According to PET-OMat-S (machine-learned potential), Pb2SeTe [Pmm2] has a volume of 33.3 Å³/atom.
According to r²SCAN, a (10-10) slab of CrRh2 (roughly 12 Å in thickness, outermost Rh sites occupied by Ru) (remark: doubtful) has a magnetic moment of 0.59 μB/atom.
At the r2SCAN with HSE06 band edges level, an oxygen vacancy in Li8TaNb7O24 [R3, #146] (9b site (0.02, 0.67, 0.22), under growth conditions most favorable to the defect) (remark: further charges may be stable) shows a formation energy with Fermi level at valence band top (charge +2) of -5.50 eV and a formation energy with Fermi level at valence band top (charge +1) of -1.51 eV.
According to GGA-PBEsol, rock-salt barium sulfide (+1.6% equibiaxial strain in (111)) has a lowest optical phonon at the zone centre (negative if imaginary) of 138.3 cm⁻¹, a mean electronic relative permittivity of 4.964, a long-wavelength refractive index (mean over directions) of 2.228 and a birefringence (extraordinary less ordinary index) of -0.014. Measurements on unstrained BaS (B1, rock salt, Fm-3m) find a refractive index of 2.155 (at 589 nm). Measurements on unstrained BaS (rock-salt, Fm-3m) find an electronic permittivity of 4.5.
According to r2SCAN with spin–orbit coupling, InSnSbSe [R3m, #160] (remark: The undoped crystal's own electrons and holes change the coefficient by 10 μV/K or more up to 10²⁰ per cm³ at 300 K, up to 10²⁰ at 600 K and up to 10²¹ at 900 K, and the second set's often at heavier doping and lower temperature too. Those values hang on the overlap, and on giving electrons and holes the same relaxation time. r2SCAN can close a real gap. HSE06 gives these bands no gap) has a undoped Seebeck coefficient (300 K) of 23 μV/K, a undoped Seebeck coefficient (600 K) of 26 μV/K and a undoped Seebeck coefficient (900 K) of 23 μV/K.
At the rVV10 level, an ultrathin sheet of YBr3 (yttrium bromide) [R-3, #148] (4 layers thick) shows a cleavage energy of 0.23 J/m2.
At the HSE level, an arsenic-for-germanium substitution in Ni5SnGe [P4/mmm, #123] (on 1 of 4 sublattice sites) shows a density of states within about 0.4 eV of the Fermi level of 0.207 states/eV per atom.
According to r2SCAN+rVV10, C18H16O5S [P-1] has a field gradient Vzz (S) of -18.5 ×10²¹ V/m², a field gradient's asymmetry (S) of 0.20, a quadrupole coupling size (S) of 31.0 MHz and a highest NQR line (S) of 15.6 MHz.
According to r²SCAN, Ti4Ta2Mo [P-1, #2] has a nearest neighbours (Ti–Mo) of 2.63 Å and a nearest neighbours (Ta–Mo) of 2.73 Å.
At the r2SCAN+rVV10 with HSE06 band edges level, O on Sb's site in Ga4SbAs3 [P-43m] (in the growth that favours it most) shows a formation energy with Fermi level at valence band top (charge +1) of 1.73 eV, a formation energy with Fermi level at valence band top (charge 0) of 2.40 eV and a formation energy with Fermi level at valence band top (charge -1) of 2.87 eV.
At the r2SCAN+U level, Cu3GeBr2F6 [C2/m, #12] shows a nearest neighbours (Ge–F) of 1.80 Å, a nearest neighbours (Cu–F) of 2.18 Å and a nearest neighbours (Cu–Br) of 2.34 Å.
At the r²SCAN level, CsCuF4 [I4/mcm, #140] (remark: has imaginary modes) shows a most imaginary phonon frequency of -50 cm-1, a highest phonon frequency of 711 cm-1 and a highest longitudinal phonon frequency at gamma of 711 cm-1.
At the HSE level, ZrO2 (zirconia) [Pnma, #62] shows a calculated band gap of 5.80 eV. Experiment gives ZrO2 (phase not stated) a band gap of 5.8 eV (indirect).
At the r²SCAN level, Ti4RhPd [Cmmm] shows a mean Bader charge (Rh) of -1.66 e and a mean Bader charge (Pd) of -1.42 e.
At the HSE level, LiAlSi2O6 [C222, #21] shows a lattice constant a of 5.239 Å, a lattice constant b of 9.079 Å, a lattice constant c of 5.476 Å, a density of 2.373 g/cm³ and a mean distance to the nearest neighbour of 1.662 Å. In experiments on LiAlSi2O6 (spodumene, C2/c), the density is 3.18 g/cm³ (specific gravity).
At the r²SCAN level, Ca2MgIr4Sn3 [P-4m2, #115] shows a plasma frequency of 3.58 eV, a rms Fermi velocity of 5.06 ×10⁵ m/s, a resistivity times mean free path of 20.1 ×10⁻¹⁶ Ω m², a lowest plasma frequency of 3.32 eV, a highest plasma frequency of 3.71 eV and a resistivity times mean free path along best axis of 18.8 ×10⁻¹⁶ Ω m².
According to r²SCAN, K3SbO4 [P2/c] (remark: has imaginary modes; without LO-TO splitting) has a highest zone-center phonon of 634 cm-1.
According to r2SCAN+rVV10, Cs2LiGeCl5 [Cmc21] has a field gradient Vzz (Li) of 0.127 ×10²¹ V/m², a field gradient's asymmetry (Li) of 0.15, a quadrupole coupling size (Li) of 0.123 MHz, a highest NQR line (Li) of 0.062 MHz, a field gradient Vzz (Ge) of -7.59 ×10²¹ V/m² and a field gradient's asymmetry (Ge) of 0.27.
According to SevenNet-l3i5 (machine-learned potential), MgZn4Se2Te3 [R3m] (-2% uniaxial strain along [1-100]) has a lowest optical phonon at the zone centre (negative if imaginary) of 28.48 cm⁻¹.
At the r²SCAN level, the (0001) Ta5Al3C surface [P63/mcm, #193] (terminated by half a plane of Ta2C over Ta3Al3) shows a surface energy of 2.83 J/m2.
At the GGA-PBEsol level, BeLi2Cl4 [I-42m, #121] shows a bulk modulus of 18 GPa.
At the r²SCAN level, La3ON2 [P-3m1] shows an electrons per atom (filled shells, La 5d) of 1.5, a band centre from the Fermi level (filled shells, La 5d) of -2.87 eV, an electrons per atom (filled shells, La 4f) of 0.2, a band centre from the Fermi level (filled shells, La 4f) of -2.76 eV, an electrons per atom (filled shells, N 2p) of 3.9 and a band centre from the Fermi level (filled shells, N 2p) of -2.71 eV.
At the r2SCAN+rVV10 level, In(101) bonded to KTaO3(110) shows a spacing of 2.41 Å.
According to PET-OMat-S (machine-learned potential), Ta2Nb2CrN5 [P-6m2] has a formation energy of -1.00 eV/atom.